[r2SCAN] tetragonal Sr3LaMg4 (No. 123): colour parameter L* = 79, color coordinate a* = -3, yellowness (b*) = 1, C* (CIELAB color) = 3
[r²SCAN+rVV10] monoclinic Rb2Cu2HgCl6 (No. 12): atomic volume = 26.5 Å³/atom